Calculated properties

NiMnSb2 (#164)
functional: r²SCAN
energy above the convex hull: 74 meV per atom
cohesive energy Ec: 3.45 eV atom⁻¹
density of states at the Fermi level: 0.57 per eV per atom
bare electronic specific heat coefficient γ: 5.36 mJ/(mol K²)
calculated density: 7.69 g/cc
formation energy with SOC: -0.210 eV atom⁻¹

In2PdIrSr (#129)
functional: r²SCAN
energy above the convex hull: 39 meV per atom
cohesive energy Ec: 4.09 eV atom⁻¹
density of states at the Fermi level: 0.49 per eV per atom
bare electronic specific heat coefficient γ: 5.80 mJ/(mol K²)
calculated density: 8.92 g/cc
formation energy with SOC: -0.519 eV atom⁻¹